DFT results

- cubic BeMg31Se32 (P-43m, No. 215): HSEsol conventional cell volume 1637 Å³, number of formula units Z 1
- KMo3Te3 (P63/m): CHGNet 0.3.0 (machine-learned potential) (remark: doubtful: it relaxed to a cell whose proportions differ from the given one's by over 8%) unit-cell volume (14 atoms) 405.3 Å³
- orthorhombic CsHgSbSe3 (Cmc2_1, No. 36): r²SCAN+rVV10 unit cell volume (Z = 4) 760.6 Å³
- Pd6Sb2P (P-62m): r2SCAN meta-GGA unit cell volume (Z = 1) 149.3 Å³
- Fe4PtPd2Ni3 (P4mm): HSE06 hybrid DFT volume of the unit cell (Z = 1) 130.1 Å³
- Cr4Al3 (I4/mmm): DFT (PBEsol) cell volume V (14 atoms) 175.7 Å³, volume per atom 12.55 Å³
- orthorhombic Si6VW2 (Immm, No. 71): DFT (PBEsol) unit cell volume 235.8 Å³, number of atoms in the cell 18
- monoclinic P5Y (P2_1/m, No. 11): MACE-MPA-0 (machine-learned potential) unit-cell volume 249.5 Å³, number of atoms in the cell 12
- tetragonal In2Zn (I4/mcm, No. 140): vdW-DF-cx unit-cell volume (Z = 4) 265.4 Å³, volume per atom 22.11 Å³
- Bi3AsSe3Te3 (R3m): r²SCAN+D3(BJ) cell volume (hexagonal axes) 904.1 Å³, number of formula units Z 3
- tetragonal CaSe2Zn (P-4m2, No. 115): r²SCAN+rVV10 unit cell volume (Z = 1) 93.60 Å³
- orthorhombic HfN6Ta3Ti2 (Pmm2, No. 25): r2SCAN meta-GGA unit cell volume (Z = 1) 125.4 Å³
- orthorhombic BaCu3 (Pmmn, No. 59): r2SCAN meta-GGA volume of the unit cell 170.3 Å³, number of formula units Z 2, volume per atom 21.29 Å³
- monoclinic Ag2HgSe2SnTe2 (C2, No. 5): DFT (PBEsol) volume of the conventional unit cell (Z = 2) 479.7 Å³
- Hg(NO3)2 (Pa-3): r²SCAN+D4 unit cell volume 458.3 Å³, number of atoms in the cell 36
- monoclinic Bi3Nb2Ta (Cm, No. 8): PET-OMat-S+D3(BJ) (machine-learned potential) unit cell volume 539.7 Å³, number of formula units Z 4